Computed values

At the DFT-r2SCAN level, rhombohedral CsNbF₆ (R-3) shows a net magnetic moment of 0.00 μB/formula unit.